HfZrNi4Al2 [P-6m2] / DFT-r2SCAN / aluminum 3p occupation number per atom 2.5 / barycentre of the filled part of the Al 3p band referenced to the Fermi energy -3.01 eV
stannite Cu2CdGeSe4 [I-42m] / DFT-r2SCAN / copper 3d occupation number per atom 9.8 / VBM-referenced center of mass of the occupied Cu 3d partial DOS -1.90 eV / cadmium 4d occupation number per atom 10 / VBM-referenced center of mass of the occupied Cd 4d partial DOS -8.99 eV / germanium 4s occupation number per atom 1.4 / VBM-referenced center of mass of the occupied Ge 4s partial DOS -10.09 eV
Bi1 O1 Sc2 [P4/nmm, tetragonal] / DFT-r2SCAN / scandium 3d occupation number per atom 1.7 / barycentre of the filled part of the Sc 3d band referenced to the Fermi energy -3.25 eV / bismuth 6s occupation number per atom 1.7 / barycentre of the filled part of the Bi 6s band referenced to the Fermi energy -11.82 eV / bismuth 6p occupation number per atom 4.0 / barycentre of the filled part of the Bi 6p band referenced to the Fermi energy -3.21 eV
Cs2 Na1 O4 P1 [P2$_{1}$/m, monoclinic] / DFT-r2SCAN / cesium 5p occupation number per atom 5.9 / VBM-referenced center of mass of the occupied Cs 5p partial DOS -6.98 eV / phosphorus 3p occupation number per atom 1.1 / VBM-referenced center of mass of the occupied P 3p partial DOS -4.26 eV / oxygen 2p occupation number per atom 5.2 / VBM-referenced center of mass of the occupied O 2p partial DOS -1.97 eV
In10 La2 Ni1 [I4/mmm, tetragonal] / DFT-r2SCAN / indium 5s occupation number per atom 1.0 / barycentre of the filled part of the In 5s band referenced to the Fermi energy -6.23 eV / indium 5p occupation number per atom 2.1 / barycentre of the filled part of the In 5p band referenced to the Fermi energy -3.45 eV
C$_{8}$H$_{2}$O$_{3}$Cl$_{2}$ [C2/c, monoclinic] / r2SCAN+rVV10 / carbon 2p occupation number per atom 2.5 / VBM-referenced center of mass of the occupied C 2p partial DOS -5.22 eV / hydrogen 1s occupation number per atom 0.7 / VBM-referenced center of mass of the occupied H 1s partial DOS -5.78 eV / oxygen 2p occupation number per atom 4.5 / VBM-referenced center of mass of the occupied O 2p partial DOS -3.89 eV
C4 Fe1 K2 O4 [Fddd, orthorhombic] / DFT-r2SCAN / potassium 3p occupation number per atom 6.0 / VBM-referenced center of mass of the occupied K 3p partial DOS -13.46 eV / iron 3d occupation number per atom 6.9 / VBM-referenced center of mass of the occupied Fe 3d partial DOS -1.72 eV / carbon 2p occupation number per atom 2.3 / VBM-referenced center of mass of the occupied C 2p partial DOS -5.13 eV
K3Er(SO4)3 [Pc] / DFT-r2SCAN / oxygen 2p occupation number per atom 4.9 / VBM-referenced center of mass of the occupied O 2p partial DOS -2.68 eV
Sc12PdIn3 [P4/mmm] / DFT-r2SCAN / scandium 3d occupation number per atom 1.8 / barycentre of the filled part of the Sc 3d band referenced to the Fermi energy -1.09 eV / palladium 4d occupation number per atom 9.2 / barycentre of the filled part of the Pd 4d band referenced to the Fermi energy -3.32 eV / indium 5s occupation number per atom 1.3 / barycentre of the filled part of the In 5s band referenced to the Fermi energy -5.82 eV
Ca2InBr5 [Cmcm] / r2SCAN+rVV10 / indium 5s occupation number per atom 2.0 / VBM-referenced center of mass of the occupied In 5s partial DOS -2.16 eV / indium 5p occupation number per atom 0.8 / bromine 4p occupation number per atom 5.7 / VBM-referenced center of mass of the occupied Br 4p partial DOS -2.15 eV
Ga3 Ir1 Y4 [Pmm2, orthorhombic] / DFT-r2SCAN / gallium 4p occupation number per atom 2.4 / barycentre of the filled part of the Ga 4p band referenced to the Fermi energy -2.01 eV
TaRhIrAl [I-4m2] / DFT-r2SCAN / tantalum 5d occupation number per atom 3.8 / barycentre of the filled part of the Ta 5d band referenced to the Fermi energy -3.98 eV / rhodium 4d occupation number per atom 8.3 / barycentre of the filled part of the Rh 4d band referenced to the Fermi energy -3.65 eV / iridium 5d occupation number per atom 8.0 / barycentre of the filled part of the Ir 5d band referenced to the Fermi energy -3.97 eV
Ba1 Nb1 O6 V1 [P3, trigonal] / DFT-r2SCAN / barium 5p occupation number per atom 5.9 / VBM-referenced center of mass of the occupied Ba 5p partial DOS -9.91 eV / niobium 4d occupation number per atom 2.5 / VBM-referenced center of mass of the occupied Nb 4d partial DOS -3.16 eV / vanadium 3d occupation number per atom 2.9 / VBM-referenced center of mass of the occupied V 3d partial DOS -3.28 eV
Tl2CO3 [C2/m] / r2SCAN+rVV10 / thallium 6s occupation number per atom 1.7 / VBM-referenced center of mass of the occupied Tl 6s partial DOS -2.93 eV / thallium 6p occupation number per atom 0.7 / VBM-referenced center of mass of the occupied Tl 6p partial DOS -3.32 eV / carbon 2p occupation number per atom 1.4 / VBM-referenced center of mass of the occupied C 2p partial DOS -6.10 eV
Hf2 Pd1 Ru1 Sb2 [I$\bar{4}$2d, tetragonal] / DFT-r2SCAN / antimony 5s occupation number per atom 1.5 / VBM-referenced center of mass of the occupied Sb 5s partial DOS -10.14 eV / antimony 5p occupation number per atom 3.6 / VBM-referenced center of mass of the occupied Sb 5p partial DOS -3.54 eV
Bi2 Hf3 Zr2 [C2/m, monoclinic] / DFT-r2SCAN / hafnium 5d occupation number per atom 3.0 / barycentre of the filled part of the Hf 5d band referenced to the Fermi energy -1.65 eV / zirconium 4d occupation number per atom 3.2 / barycentre of the filled part of the Zr 4d band referenced to the Fermi energy -1.42 eV / bismuth 6s occupation number per atom 1.6 / barycentre of the filled part of the Bi 6s band referenced to the Fermi energy -11.81 eV